| compound | space group | system | functional | lowest zone-center optical phonon frequency (negative if imaginary) [cm-1] |
|---|---|---|---|---|
| CoNi4Ag3 | #99 | - | EAM (force field) | 93.04 |
| VF2Cl2 | #13 | - | r2SCAN+D3(BJ) | 36.29 |
| cubic dicalcium germanide | - | - | HSE06 | 162.3 |
| Cd3Hg2SeTe4 | R3m | -0.8% biaxial strain in the (10-10) plane | Stillinger-Weber (force field) | 25.91 |
| D03 Fe3Ga | - | - | r²SCAN | 182.1 |
| K2SrMgBi2 | P-4m2 | - | AM05 | 45.03 |
| MgZn2Te3 | #156 | - | r²SCAN | 37.25 |
| NaLa2AgTe4 | #10 | - | r²SCAN | -30.87 |